DFT results

* La8As3TeSe4 (R-3m): r2SCAN+rVV10 zz component of the As electric-field-gradient tensor in its principal axis system -0.90 ×10²¹ V/m², asymmetry parameter of the electric field gradient at As 0.34, abs(C_Q) for As 6.80 MHz, highest-frequency As NQR line 3.46 MHz, zz component of the Te electric-field-gradient tensor in its principal axis system 1.69 ×10²¹ V/m², asymmetry parameter of the electric field gradient at Te 0.00
* Zn4Te3Se (P-43m): r2SCAN+rVV10 zz component of the Se electric-field-gradient tensor in its principal axis system 0.00 ×10²¹ V/m²
* KCsS3 (Cmc2_1): r2SCAN+rVV10 zz component of the Cs electric-field-gradient tensor in its principal axis system 4.08 ×10²¹ V/m², asymmetry parameter of the electric field gradient at Cs 0.82, abs(C_Q) for Cs 0.338 MHz, highest-frequency Cs NQR line 0.067 MHz, zz component of the K electric-field-gradient tensor in its principal axis system -0.55 ×10²¹ V/m², asymmetry parameter of the electric field gradient at K 0.30
* Cs3Rb2NpO6 (C2/m): r2SCAN zz component of the Rb electric-field-gradient tensor in its principal axis system 9.42 ×10²¹ V/m², asymmetry parameter of the electric field gradient at Rb 0.10, abs(C_Q) for Rb 30.4 MHz, highest-frequency Rb NQR line 15.2 MHz, zz component of the Np electric-field-gradient tensor in its principal axis system -6.09 ×10²¹ V/m², asymmetry parameter of the electric field gradient at Np 0.39
* AuGaS2 (Cc): r2SCAN zz component of the Ga electric-field-gradient tensor in its principal axis system -2.66 ×10²¹ V/m², asymmetry parameter of the electric field gradient at Ga 0.98, abs(C_Q) for Ga 11.0 MHz, highest-frequency Ga NQR line 6.31 MHz
* Ca4GeBi (C2/c): r2SCAN zz component of the Ge electric-field-gradient tensor in its principal axis system 12.4 ×10²¹ V/m², asymmetry parameter of the electric field gradient at Ge 0.22, abs(C_Q) for Ge 58.9 MHz, highest-frequency Ge NQR line 9.78 MHz, zz component of the Bi electric-field-gradient tensor in its principal axis system 19.0 ×10²¹ V/m², asymmetry parameter of the electric field gradient at Bi 0.53
* Li2KSbS4 (I-42m): r2SCAN zz component of the S electric-field-gradient tensor in its principal axis system 19.4 ×10²¹ V/m², asymmetry parameter of the electric field gradient at S 0.14, abs(C_Q) for S 32.6 MHz, highest-frequency S NQR line 16.4 MHz
* Zn2Pd5Ca3 (P4/mbm): r2SCAN zz component of the Zn electric-field-gradient tensor in its principal axis system -5.49 ×10²¹ V/m², asymmetry parameter of the electric field gradient at Zn 0.07, abs(C_Q) for Zn 16.2 MHz, highest-frequency Zn NQR line 4.85 MHz